First-principles data

Formula; Symmetry; System; Method; Remark; Result
MgCdSe2; R3m; In on Cd's site; DFT-HSE06; further charges may be stable; "transition level ε(+1/0) measured from the VBM 2.27 eV; transition level ε(+1/0) measured down from the CBM 0.04 eV"
MoCu2O4; #70; H_i; r²SCAN with HSE06 band edges; -; "transition level ε(+1/0) measured from the VBM 1.08 eV; transition level ε(+1/0) measured down from the CBM 1.46 eV; transition level ε(0/-1) measured from the VBM 1.14 eV; transition level ε(0/-1) measured down from the CBM 1.40 eV"
ordered CdTe0.25Se0.75; #215; V_Te; DD-RSH-CAM; -; "transition level ε(+2/0) measured from the VBM 1.17 eV; transition level ε(+2/0) measured down from the CBM 0.68 eV"
Sr2TiO9P2; #9; H_i; r²SCAN with HSE06 band edges; further charges may be stable; "transition level ε(+1/0) measured from the VBM 3.44 eV; transition level ε(+1/0) measured down from the CBM 1.09 eV"
zircon-type HfSiO4; -; Si_Hf–F_O center; DFT-r2SCAN; -; "transition level ε(+2/+1) measured from the VBM -0.15 eV; transition level ε(+1/0) measured from the VBM 3.72 eV; transition level ε(0/-1) measured from the VBM 4.44 eV"
pyrochlore Y2Ge2O7; Fd-3m; Ge on Y's site; r²SCAN with HSE06 band edges; -; "transition level ε(+1/-1) measured from the VBM 3.38 eV; transition level ε(+1/-1) measured down from the CBM 1.81 eV"
cubic antiperovskite BiSr3N; -; V_Bi; r²SCAN+rVV10 with HSE06 band edges; further charges may be stable; "transition level ε(+2/+1) measured from the VBM 0.18 eV; transition level ε(+2/+1) measured down from the CBM 0.74 eV; transition level ε(+1/0) measured from the VBM 0.92 eV; transition level ε(+1/0) measured down from the CBM 0.01 eV"
Ca5SrS6; #12; H_i; DFT-HSE06; -; "transition level ε(+1/-1) measured from the VBM 2.23 eV; transition level ε(+1/-1) measured down from the CBM 1.19 eV"
DyOF; #166; V_F; r²SCAN with HSE06 band edges; "further charges may be stable; 4f levels left out"; "transition level ε(+1/0) measured from the VBM 5.10 eV; transition level ε(+1/0) measured down from the CBM 1.56 eV; transition level ε(0/-1) measured from the VBM 5.66 eV; transition level ε(0/-1) measured down from the CBM 1.00 eV"
ZnSr2S3; #62; H_i; DD-RSH-CAM; -; "transition level ε(+1/-1) measured from the VBM 2.41 eV; transition level ε(+1/-1) measured down from the CBM 1.66 eV"
TiScSbO6; #163; Nb_Ti; r²SCAN with HSE06 band edges; -; transition level ε(+1/0) measured from the VBM 3.68 eV
SrSi7N10; #7; Si_N, 2a (0.2, 0.16, 0.33); r²SCAN with HSE06 band edges; further charges may be stable; "transition level ε(+3/+2) measured from the VBM 0.95 eV; transition level ε(+3/+2) measured down from the CBM 4.37 eV; transition level ε(+2/+1) measured from the VBM 1.20 eV; transition level ε(+2/+1) measured down from the CBM 4.12 eV; transition level ε(+1/0) measured from the VBM 2.22 eV; transition level ε(+1/0) measured down from the CBM 3.10 eV"
ordered Ba0.5Sr0.5CuSeF; #99; O_F; r²SCAN with HSE06 band edges; -; "transition level ε(0/-1) measured from the VBM 0.10 eV; transition level ε(0/-1) measured down from the CBM 2.43 eV"
ordered Mg0.5Cd0.5Te; #31; Li_Mg; DD-RSH-CAM; further charges may be stable; "transition level ε(+1/-1) measured from the VBM 0.44 eV; transition level ε(+1/-1) measured down from the CBM 2.47 eV"
tetragonal MoMgSr2O6; -; H_i; r²SCAN with HSE06 band edges; further charges may be stable; "transition level ε(+1/0) measured from the VBM 2.83 eV; transition level ε(+1/0) measured down from the CBM 0.71 eV"
alpha-BeO; -; V_O–F_O center; DFT-r2SCAN; -; "transition level ε(+3/+1) measured from the VBM 2.62 eV; transition level ε(+1/0) measured from the VBM 6.29 eV; transition level ε(0/-1) measured from the VBM 6.63 eV"